Computed values

Calculations on FeC6O4Cl2·3H2O (C2/c) with HSE yield a max abs(m) in Fe atomic spheres of 3.52 μB.

Calculations on AgBi2IrO8 (No. 65) with HSE yield a max abs(m) in Ir atomic spheres of 0.84 μB and a max abs(m) in O atomic spheres of 0.13 μB.

Calculations on Rb4RhGeCl12 (No. 123) with HSE yield a max abs(m) in Rh atomic spheres of 0.68 μB.

Calculations on Cu2GaCrO4 (P-3m1) with HSE yield a max abs(m) in Cr atomic spheres of 2.46 μB.

With HSE, we obtain for CsRa2Ni2F9 (R3m) a max abs(m) in Ni atomic spheres of 1.74 μB.

With HSE, we obtain for GdCrSeO6 (P-31c) a max abs(m) in Gd atomic spheres of 6.88 μB and a max abs(m) in Cr atomic spheres of 2.41 μB.

With HSE, we obtain for Ac2FeSnO6 (No. 14) a max abs(m) in Fe atomic spheres of 3.44 μB.

Calculations on LiTl2MnF6 (No. 139) with HSE yield a max abs(m) in Mn atomic spheres of 3.31 μB.

Calculations on MnAl6Si4O19 (No. 11) with HSE yield a max abs(m) in Mn atomic spheres of 2.60 μB.

With HSE, we obtain for 12R-Rb2LiFeF6 (R-3m) a max abs(m) in Fe atomic spheres of 4.14 μB.

With HSE, we obtain for ZnIn2CrF6 (I4/mmm) a max abs(m) in Cr atomic spheres of 3.12 μB.

With HSE, we obtain for SrCu2F6 (No. 12) a max abs(m) in Cu atomic spheres of 0.82 μB.

With HSE, we obtain for InRuI6 (C2) a max abs(m) in Ru atomic spheres of 0.81 μB.

With HSE, we obtain for AgUF6 (P42/mcm) a max abs(m) in U atomic spheres of 0.87 μB.

Calculations on Mn3TeO6 (R-3) with HSE yield a max abs(m) in Mn atomic spheres of 4.20 μB.

Calculations on NiFe2(PO4)3 (No. 167) with HSE yield a max abs(m) in Fe atomic spheres of 3.94 μB and a max abs(m) in Ni atomic spheres of 1.75 μB.

Calculations on Mg14CrVO16 (No. 47) with HSE yield a max abs(m) in Cr atomic spheres of 3.16 μB and a max abs(m) in V atomic spheres of 2.14 μB.

Calculations on Ba2Mn(BO3)2 (No. 166) with HSE yield a max abs(m) in Mn atomic spheres of 4.30 μB.

With HSE, we obtain for K6Co2O7 (No. 14) a max abs(m) in Co atomic spheres of 3.01 μB and a max abs(m) in O atomic spheres of 0.43 μB.

With HSE, we obtain for RbNaCuBr4 (P-1) a max abs(m) in Cu atomic spheres of 0.57 μB and a max abs(m) in Br atomic spheres of 0.10 μB.

Calculations on Ba2La2Cu2Fe2O11 (P4mm) with HSE yield a max abs(m) in Fe atomic spheres of 3.83 μB, a max abs(m) in Cu atomic spheres of 0.91 μB and a max abs(m) in O atomic spheres of 0.11 μB.

With HSE, we obtain for CsLu2F8 (No. 65) a max abs(m) in F atomic spheres of 0.47 μB.

With HSE, we obtain for GaTiI4 (No. 12) a max abs(m) in Ti atomic spheres of 0.97 μB.

Calculations on Y2Bi2O7 (No. 227) with HSE yield a max abs(m) in O atomic spheres of 0.23 μB and a max abs(m) in Bi atomic spheres of 0.12 μB.